Calculated properties

## Mg4AgGa5 (P4/mmm), (110) surface, 8.4 Å film
vdW-DF2 results
workfunction: 4.2 eV

## Pt2Si2Tb (I4/mmm)
DFT-r2SCAN results
percent a-axis strain at 1% volumetric strain: 0.50
% change in c per 1% change in cell volume: 0.01

## BiLa4STe2 (P2/m)
r2SCAN+rVV10 results
elastic stiffness C11: 106 GPa
elastic stiffness C12: 32.8 GPa
elastic stiffness C13: 50.5 GPa
elastic stiffness C22: 104 GPa
elastic stiffness C23: 49.4 GPa
elastic stiffness C33: 86.8 GPa

## ordered Hg0.5Cd0.5S (Pmn21), Li-on-Hg substitution (Li_{Hg}), optimal growth conditions for forming the defect
r2SCAN+rVV10 with HSE06 band edges results
formation energy (charge +1, Fermi level at VBM): 0.52 eV
formation energy (charge -1, Fermi level at VBM): 0.95 eV

## CsGe2KPd (P-6m2), under biaxial strain of +2% in the (10-10) plane, other dimensions fixed
DFT-PBEsol results
minimum optical phonon frequency ω_min at the Γ point (imaginary modes negative): 21.22 cm⁻¹

## delafossite copper indium oxide, shear strain of +4.5% between the [1-100] and [11-20] directions
HISS results
remark: doubtful: the k-points may have missed a band edge, or a crossing of bands
theoretical VBM–CBM gap: 2.7 eV

## Ag2F4Pb (I41/amd)
DFT-r2SCAN results
energy spacing of the two uppermost valence bands: 0.01 eV

## Ca2Cl5Rb (Immm), shear strain of +3.6% between the [010] and [100] directions
DFT-HSE06 results
theoretical direct band gap: 6.143 eV
strain energy per atom: 0.779 meV per atom
τ: 0.250 GPa